Calculated properties

Compound; Space group; Functional; Result
Li2PdNpO6; R3; r²SCAN; unit cell volume (hexagonal axes, 30 atoms) 326.1 Å³
cubic CuIr2Pt; Fm-3m; HSE06; "unit cell volume (16 atoms) 222.6 Å³; volume per atom 13.92 Å³"
MgLaIrGe2; I-4m2; PET-MAD-S 1.6 (machine-learned potential); unit cell volume (Z = 2) 196.2 Å³
orthorhombic GeMoO6Ti; Pna2_1; r2SCAN+U; "unit cell volume 369.7 Å³; number of formula units Z 4"
GaAl2PAs2; Immm; PET-OMat-S (machine-learned potential); "unit cell volume 218.3 Å³; number of atoms in the cell 12; volume per atom 18.19 Å³"
hexagonal N3Ta2V; P-6; revPBE; "unit cell volume 65.84 Å³; number of atoms in the cell 6"
Fr4HgAsP; P21/m; PET-MAD-S 1.6 (machine-learned potential); unit cell volume (Z = 2) 655.4 Å³
bcc Fe; -; GGA-PBEsol; "unit cell volume 21.64 Å³; number of atoms in the cell 2"
GePbSi3C4Sn; P1; HSE06; "unit cell volume 144.0 Å³; number of atoms in the cell 10"
1T-HfSe2; -; r2SCAN+rVV10; unit cell volume (Z = 1) 75.57 Å³
rhombohedral GeORu2; R3m; HSE06; unit cell volume (hexagonal axes, Z = 3) 157.0 Å³
CsHgAlTe3; P21/c; r²SCAN; "unit cell volume 1001 Å³; number of atoms in the cell 24"
trigonal CdSSeZn; P3m1; r2SCAN+D3(BJ); "unit cell volume 93.91 Å³; number of formula units Z 1"
cubic InNiPdZn; F-43m; SOGGA11; unit cell volume (16 atoms) 252.9 Å³
hexagonal AlBi2GaO6; P-6m2; GGA-PBEsol; "unit cell volume 131.2 Å³; number of formula units Z 1; volume per atom 13.12 Å³"
FePd3; R-3m; r²SCAN; unit cell volume (hexagonal axes, Z = 12) 690.7 Å³
tetragonal Fe4Hf3V; P4/mmm; N12; "unit cell volume 111.8 Å³; number of formula units Z 1; volume per atom 13.98 Å³"
trigonal Cs2F6Os; P-3m1; r2SCAN+rVV10; "unit cell volume 162.4 Å³; number of formula units Z 1"
L21 AlFe2Nb; -; MACE-MPA-0+D3(BJ) (machine-learned potential); "unit cell volume 202.8 Å³; number of formula units Z 4; volume per atom 12.68 Å³"
orthorhombic Ge2IrNi; Pmn2_1; GGA-PBE; unit cell volume (8 atoms) 120.2 Å³
monoclinic Ag4SbSn; C2/m; OFR2; "unit cell volume 241.2 Å³; number of formula units Z 2; volume per atom 20.10 Å³"
monoclinic CH7N7O4; Pc; r2SCAN+rVV10; "unit cell volume 333.6 Å³; number of formula units Z 2"
rhombohedral Sb2Te3; R-3m; revPBE+D3; "unit cell volume (hexagonal axes) 459.6 Å³; number of atoms in the cell 15; volume per atom 30.64 Å³"
tetragonal SbScTe; P4/nmm; r²SCAN; unit cell volume (Z = 2) 153.6 Å³